Calculations on Au5Al (Cmmm) with HSE12s yield a unit-cell volume (Z = 2) of 205.1 Å³.

Calculations on PbHf2O5 (Pmmn) with r²SCAN yield a conventional cell volume of 201.9 Å³ and a number of atoms in the cell of 16.

With r2SCAN+rVV10, we obtain for Bi3SbTe6 (R-3m) a cell volume (hexagonal axes) of 2074 Å³, a number of formula units Z of 6 and a volume per atom of 34.57 Å³.

Calculations on BaHTeI (P63mc) with r²SCAN yield a conventional cell volume (8 atoms) of 307.6 Å³.

Calculations on TaCu3Al2 (P63/mmc) with r2SCAN+rVV10+SOC yield a cell volume (Z = 2) of 161.8 Å³ and a volume per atom of 13.48 Å³.

With SevenNet-l3i5+D3(BJ) (machine-learned potential), we obtain for Sr2TiPtO6 (I4/m) a cell volume V of 243.3 Å³, a number of formula units Z of 2 and a volume per atom of 12.16 Å³.

Calculations on Ti3Ag2Ge3 (P1) with r²SCAN yield a unit cell volume of 1344 Å³, a number of formula units Z of 10 and a volume per atom of 16.80 Å³.

Calculations on SrMgAl3 (I-4m2) with HSE12 yield a unit cell volume of 234.9 Å³ and a number of atoms in the cell of 10.

Calculations on GaSn2Bi (I-42d) with r2SCAN+rVV10 yield a unit cell volume of 532.3 Å³ and a number of atoms in the cell of 16.

With r²SCAN, we obtain for HfMoN3 (Cmcm) a unit cell volume of 210.0 Å³ and a number of formula units Z of 4.

With GGA-PBEsol, we obtain for alpha-aluminium fluoride (R-3c) a cell volume (hexagonal axes, 24 atoms) of 265.0 Å³.

With GGA-PBEsol, we obtain for Pb4SeSTe2 (P4/mmm) a unit cell volume of 243.7 Å³ and a number of atoms in the cell of 8.

With r²SCAN, we obtain for Zr4Ru5In (P4/mmm) a unit cell volume (10 atoms) of 171.7 Å³.

With r²SCAN, we obtain for SrLaIrH6Te (P2/m) a volume of the conventional unit cell of 148.2 Å³ and a number of formula units Z of 1.

Calculations on SrCaAuSb (F-43m) with LDA yield a unit cell volume of 420.0 Å³ and a number of atoms in the cell of 16.

With GGA-PBEsol, we obtain for In2SbAs (Cm) a cell volume V of 749.8 Å³ and a number of formula units Z of 6.